DFT results

PbHf₂O₅ in Amm2 | r2SCAN meta-GGA | net magnetic moment 0.00 μB per formula unit
Ba₂Cu₃O₅ in Cmmm | r2SCAN+U | magnetic moment 0.00 μB per formula unit
Ag₁₁CrV₁₂F₇₂ in C2/m | r2SCAN meta-GGA (remark: the magnetic order is undecided) | magnetic moment per formula unit 5.00 μB
K₅AgO₂S in P4/mmm | r2SCAN+rVV10 | magnetic moment per formula unit 0.00 μB
BaMg₂F₆ in Pnma | r2SCAN meta-GGA | magnetic moment 0.00 μB per formula unit
Mn₇Ni₈Be in Pm3̄m | r2SCAN meta-GGA | magnetic moment 33.72 μB/formula unit
BaCu₃Cr₄O₁₂ in R3̄ | PBE+U (remark: another spin order may be lower) | total magnetic moment 5.0 μB per formula unit
Eu₂PI in R3̄m | r2SCAN+rVV10 | net moment 14.0 μB per formula unit
BaRuB in P4/nmm | DFT-LDA | net magnetic moment per formula unit 0.00 μB
Zn₂InGaO₅ in P6₃/mmc | r2SCAN meta-GGA | net moment per formula unit 0.00 μB
L12 CrPt₃ in Pm3̄m | optB88-vdW | total magnetic moment per formula unit 2.81 μB
CuCo₃Al₂ in P4/mmm | DFT (PBEsol) (remark: another spin order may be lower) | net magnetic moment 0.90 μB/formula unit
LiSmS2 in P63mc | vdW-DF-cx (remark: 4f moments left out) | total spin moment per formula unit 0.00 μB
Ba₂Sn in P6₃/mmc | HSE06 hybrid DFT | magnetic moment 0.00 μB per formula unit
B₂O₃ (boron oxide) in Pbcn | r2SCAN0 | net moment per formula unit 0.00 μB
V2CrRh9 in P4/mmm | DFT (PBEsol) | net moment 1.25 μB per formula unit
Ca3IrSi in Pmc21 | DFT (PBE) | net moment 0.00 μB/formula unit
GdFeO3-type bismuth manganite | DFT-LDA | net magnetic moment 3.98 μB per formula unit
MnAu₄ in I4/m | HSE06 hybrid DFT | magnetic moment 4.49 μB per formula unit
PbUO₂F₄ in C2/m | r2SCAN meta-GGA | magnetic moment per formula unit 0.00 μB
Sc₂VAlN in P4/mmm | HSE06 hybrid DFT (remark: another spin order may be lower) | net moment 2.20 μB/formula unit
Co17Ge7O32 in P-43m | HSE06 hybrid DFT (remark: the magnetic order is undecided) | magnetic moment per formula unit 37.00 μB
MgTiIn in Pmmn | r2SCAN meta-GGA | magnetic moment per formula unit 0.00 μB
MnVO₃ in P2₁/c | PBE+U | total magnetic moment per formula unit 0.00 μB